{"compound": "Ca4ZnAl", "space_group": "P4/mmm", "method": "MACE-MPA-0 (machine-learned potential)", "volume of the conventional unit cell (6 atoms) [Å³]": 183.7, "volume per atom [Å³]": 30.62}
{"compound": "GaIn2B3Sb6", "space_group": "P3m1, No. 156", "method": "r²SCAN", "unit cell volume [Å³]": 299.7, "number of formula units Z": 1}
{"compound": "Hg6SSe5", "space_group": "P3m1, No. 156", "method": "AM05", "volume of the conventional unit cell (Z = 1) [Å³]": 337.8}
{"compound": "MoPt4", "space_group": "I4/mmm", "method": "EAM (force field)", "volume of the conventional unit cell (10 atoms) [Å³]": 152.2}
{"compound": "SiGe", "space_group": "Iba2", "method": "PET-MAD-S 1.6 (machine-learned potential)", "cell volume V (16 atoms) [Å³]": 313.8}
{"compound": "HP-Bi2O3", "space_group": "P31c", "method": "r2SCAN+rVV10", "unit-cell volume (Z = 4) [Å³]": 309.8}
{"compound": "Ra2SrMoO6", "space_group": "P6_3mc, No. 186", "method": "r²SCAN", "unit cell volume (20 atoms) [Å³]": 356.0}
{"compound": "SrLa4Ti4O15", "space_group": "P-3c1, No. 165", "method": "GGA-PBEsol", "unit-cell volume (48 atoms) [Å³]": 575.5, "volume per atom [Å³]": 11.99}
{"compound": "K2CdSnS4", "space_group": "C2", "method": "r2SCAN+D3(BJ)", "volume of the conventional unit cell [Å³]": 442.9, "number of atoms in the cell": 16}
{"compound": "HgPd2Te3", "space_group": "P-3m1, No. 164", "method": "r²SCAN", "unit cell volume [Å³]": 302.0, "number of formula units Z": 2}
{"compound": "cadmium tetraphosphide", "space_group": "P2_1/c, No. 14", "method": "SevenNet-0 (machine-learned potential)", "unit cell volume (10 atoms) [Å³]": 209.3}
{"compound": "La2Pd2Cu", "space_group": "C2/m, No. 12", "method": "r²SCAN", "conventional cell volume [Å³]": 466.4, "number of formula units Z": 4}
{"compound": "InNb4O6", "space_group": "P4/mmm, No. 123", "method": "r²SCAN", "conventional cell volume [Å³]": 144.2, "number of atoms in the cell": 11}
{"compound": "ordered InTe0.5S2.5", "space_group": "P1, No. 1", "method": "r2SCAN+rVV10", "volume of the unit cell (8 atoms) [Å³]": 220.9}
{"compound": "CsGeH3", "space_group": "P21/m", "method": "r²SCAN", "unit cell volume (10 atoms) [Å³]": 218.5}
{"compound": "Sr4Ta3O10", "space_group": "I4/mmm, No. 139", "method": "r²SCAN", "unit-cell volume [Å³]": 465.8, "number of formula units Z": 2}
{"compound": "WZr3Se4Te4", "space_group": "P3m1, No. 156", "method": "rVV10", "unit cell volume [Å³]": 327.8, "number of formula units Z": 1}
{"compound": "C24H16", "space_group": "P2_1, No. 4", "method": "r2SCAN+D3(BJ)", "remark": "doubtful: the cell isn't fully relaxed", "unit cell volume (80 atoms) [Å³]": 720.4}
{"compound": "CsLaTe2", "space_group": "R-3m", "method": "r2SCAN+rVV10", "unit cell volume (hexagonal axes) [Å³]": 514.3, "number of atoms in the cell": 12}
{"compound": "In8Sn", "space_group": "I4/mmm, No. 139", "method": "r²SCAN", "cell volume [Å³]": 477.2, "number of atoms in the cell": 18}
{"compound": "AuBi2", "space_group": "P-3m1, No. 164", "method": "r2SCAN+rVV10", "unit cell volume [Å³]": 83.67, "number of formula units Z": 1, "volume per atom [Å³]": 27.89}
{"compound": "Cd2Zn2Se3Te", "space_group": "C2, No. 5", "method": "LDA", "volume of the conventional unit cell [Å³]": 405.1, "number of formula units Z": 2, "volume per atom [Å³]": 25.32}
{"compound": "zinc oxide", "space_group": "P4_2/mnm, No. 136", "method": "LDA", "unit-cell volume [Å³]": 95.06, "number of formula units Z": 4, "volume per atom [Å³]": 11.88}
{"compound": "Pb5Bi2S8", "space_group": "P-3m1", "method": "r2SCAN+rVV10", "cell volume V (Z = 1) [Å³]": 392.2}